At the r²SCAN level, LuIrSn [P-62m] shows a ρ of 13.31 g cm⁻³, an E_coh per atom of 5.79 eV/atom and a N(EF) of 0.56 per eV per atom.

At the perturbation theory (r2SCAN) level, Be1 Li6 O4 [Fd-3m, cubic] (temperature: 300, bands: hse06, carriers: holes, doping: 19) shows an ion-clamped dielectric constant passed to AMSET of 2.7.

According to WC, Al2 N7 Sc5 [R-3m, rhombohedral] (remark: doubtful: the gap is so narrow that the bands may be inverted) has a CBM effective mass of 0.28 m_0.

According to r²SCAN, CuMnFeO4 [Imma] has an atomic volume of 11 Å³ per atom.

At the r²SCAN level, Ru2 Sb1 Zr1 [I4/mmm, tetragonal] shows an atomic volume of 17 Å³ per atom.

At the r²SCAN level, Ni2 Np2 Sn1 [P4/mbm, tetragonal] shows a maximum local magnetic moment of 3.49 Bohr magnetons, a magnetization of 0.00 T and a spin polarization ratio at the Fermi energy (absolute value) of 0.0 %.

At the r²SCAN level, gold monofluoride [P63/mmc, hexagonal] shows an atomic volume of 14 Å³ per atom.

At the r2SCAN+rVV10 level, B1 Cl1 Se1 [Pnma, orthorhombic] shows a magnetic moment per atom of 0.0 μ_B/atom.